hexagonal intermetallic Hf2TaBe3 in P63/mmc by r²SCAN → volume of the unit cell 175.1 Å³, number of atoms in the cell 12
rhombohedral In4NAs3 in R3m by r²SCAN → volume of the conventional unit cell (hexagonal axes, 24 atoms) 601.3 Å³